At the PBEsol, with HSE06's band energies level, zinc-blende CdSe (F-43m) shows an acoustic phonons' share of the holes' resistance, to the nearest 5% of 10 %, a momentum relaxation time of holes of 26 fs, a hole mobility from full matrix elements, along the best axis of 64 cm²/(V s), a size of the Seebeck coefficient with 10¹⁸ holes per cm³, by that model of 480 μV/K, a holes' density-of-states mass on HSE06's bands of 1.05 mₑ and a weighted hole mobility, the mobility times the density-of-states mass to the power 3/2 of 69 cm²/(V s).